First-principles data

C4H6N6O6 (P-1) / r2SCAN+rVV10 / minimum hydrogen–oxygen bond distance d_min: 0.97 Å / minimum hydrogen–nitrogen bond distance d_min: 1.05 Å / minimum oxygen–nitrogen bond distance d_min: 1.22 Å / minimum carbon–nitrogen bond distance d_min: 1.33 Å
LaBiS3 (P21/c) / r2SCAN+rVV10 / minimum bismuth–sulfur bond distance d_min: 2.59 Å / minimum lanthanum–sulfur bond distance d_min: 2.85 Å